{"formula": "orthorhombic Li2SiP2", "sg": "Fdd2, No. 43", "case": "carriers: both", "xc": "DFT-HSE06", "least vertical distance from the electrons' band to the next, near its edge, in HSE06, up to 5 eV [eV]": 0.18, "hole mass in HSE06, in the lightest direction [mₑ]": 0.64, "hole mass in HSE06, in the heaviest direction [mₑ]": 0.87, "assured density-of-states mass of the holes in HSE06 [mₑ]": 0.74, "complexity factor of the holes in HSE06": 0.9, "assured complexity factor of the holes in HSE06": 0.9}